According to HSE, GaInNAs [Pmn21, No. 31] has a volume of the unit cell of 149.7 Å³ and a number of formula units Z of 2. According to MACE-MPA-0 (machine-learned potential), AgSn2Sb [P4/mmm, No. 123] has a volume of the unit cell of 109.0 Å³ and a number of formula units Z of 1. According to MACE-MPA-0+D3(BJ) (machine-learned potential), BiSbCl3I3 [P3, No. 143] has a volume of the unit cell (Z = 1) of 300.4 Å³. At the DFT-LDA level, CsCuSe [P63/mmc] shows a volume of the unit cell (Z = 2) of 156.0 Å³. At the OFR2 level, Y6Sb3Te2Se [C2/m, No. 12] shows a volume of the unit cell of 666.3 Å³ and a number of formula units Z of 2. According to DFT-LDA, SbHF2 [P4/mmm, No. 123] has a volume of the unit cell of 77.26 Å³ and a number of atoms in the cell of 4. At the r²SCAN level, K3AmF8 [I4/mmm, No. 139] shows a volume of the unit cell (24 atoms) of 405.1 Å³ and a volume per atom of 16.88 Å³. According to PET-MAD-S 1.6 (machine-learned potential), SbBP2 [P3m1, No. 156] has a volume of the unit cell (Z = 1) of 78.19 Å³ and a volume per atom of 19.55 Å³.